First-principles data

SnBiSb2 [R-3m]
functional: r2SCAN+rVV10
resistivity times mean free path along worst axis: 9.90 ×10⁻¹⁶ Ω m²

Mg4PdGa2 [Cmmm]
functional: DFT (r2SCAN)
resistivity times mean free path along worst axis: 18.5 ×10⁻¹⁶ Ω m²

La4As2PSe [P2/m]
functional: r2SCAN+rVV10
resistivity times mean free path along worst axis: 31.8 ×10⁻¹⁶ Ω m²

Y3Ni3Zn8 [Immm]
functional: DFT (r2SCAN)
resistivity times mean free path along worst axis: 25.2 ×10⁻¹⁶ Ω m²

EuZn2Si2O7 [Cmcm]
functional: DFT (r2SCAN)
resistivity times mean free path along worst axis: 723 ×10⁻¹⁶ Ω m²

MnCu8 [I4/mmm]
functional: DFT (r2SCAN)
resistivity times mean free path along worst axis: 11.3 ×10⁻¹⁶ Ω m²

HfNb2C3 [P-3m1]
functional: DFT (r2SCAN)
resistivity times mean free path along worst axis: 14.6 ×10⁻¹⁶ Ω m²

SmIr2Ge2 [P4/nmm]
functional: DFT (r2SCAN)
resistivity times mean free path along worst axis: 45.6 ×10⁻¹⁶ Ω m²

Y3Mg3CuAuAl [P-6]
functional: DFT (r2SCAN)
resistivity times mean free path along worst axis: 70.6 ×10⁻¹⁶ Ω m²

Ni5Te [C2/m]
functional: DFT (r2SCAN)
resistivity times mean free path along worst axis: 18.3 ×10⁻¹⁶ Ω m²

CuPtTe4 [P2/m]
functional: r2SCAN+rVV10
resistivity times mean free path along worst axis: 16.3 ×10⁻¹⁶ Ω m²

Y2CSb [R-3m]
functional: DFT (r2SCAN)
resistivity times mean free path along worst axis: 262 ×10⁻¹⁶ Ω m²

ScFeSi [I4/mmm]
functional: DFT (r2SCAN)
resistivity times mean free path along worst axis: 16.2 ×10⁻¹⁶ Ω m²
spin polarisation of current: -16 %

MnCrS4 [P2/m]
functional: r2SCAN+rVV10
resistivity times mean free path along worst axis: 38.7 ×10⁻¹⁶ Ω m²
spin polarisation of current: 57 %

CuMnIrS4 [Imma]
functional: DFT (r2SCAN)
resistivity times mean free path along worst axis: 109 ×10⁻¹⁶ Ω m²
spin polarisation of current: 73 %

SrNiPtAl5 [Imm2]
functional: DFT (r2SCAN)
resistivity times mean free path along worst axis: 21.9 ×10⁻¹⁶ Ω m²

SrMgIn [C2/m]
functional: DFT (r2SCAN)
resistivity times mean free path along worst axis: 34.0 ×10⁻¹⁶ Ω m²

LaYAgAu [Amm2]
functional: DFT (r2SCAN)
resistivity times mean free path along worst axis: 19.7 ×10⁻¹⁶ Ω m²

La7Rh3 [P63mc]
functional: DFT (r2SCAN)
resistivity times mean free path along worst axis: 35.7 ×10⁻¹⁶ Ω m²

TiNb2Pt [P42/mmc]
functional: DFT (r2SCAN)
resistivity times mean free path along worst axis: 20.2 ×10⁻¹⁶ Ω m²

La5Pd2In [I4/mcm]
functional: DFT (r2SCAN)
resistivity times mean free path along worst axis: 34.2 ×10⁻¹⁶ Ω m²
spin polarisation of current: 4 %

Hf3RhCu2 [Cmmm]
functional: DFT (r2SCAN)
resistivity times mean free path along worst axis: 16.4 ×10⁻¹⁶ Ω m²

Ta6NbIr [Cmmm]
functional: DFT (r2SCAN)
resistivity times mean free path along worst axis: 10.1 ×10⁻¹⁶ Ω m²

Ta3Nb3Rh2 [Pmm2]
functional: DFT (r2SCAN)
resistivity times mean free path along worst axis: 17.7 ×10⁻¹⁶ Ω m²